Task: estimate the HSE06 result for Am2 Mn1 O7 Sb1 (Imma).
Answer: sizes of the largest moments within atomic spheres (Am) 5.37 μB, sizes of the largest moments within atomic spheres (Mn) 3.51 μB and sizes of the largest moments within atomic spheres (O) 0.11 μB

Q: What does HSE06 give for AgNiCoF6 (C2/c)?
A: The sizes of the largest moments within atomic spheres (Co) is 3.19 μB, the sizes of the largest moments within atomic spheres (Ni) is 1.76 μB and the sizes of the largest moments within atomic spheres (F) is 0.13 μB.